First-principles data

Calculations on BC₂N (space group Pm, no. 6) with r2SCAN+rVV10 yield a volume of the conventional unit cell (Z = 1) of 35.08 Å³ and a volume per atom of 8.770 Å³.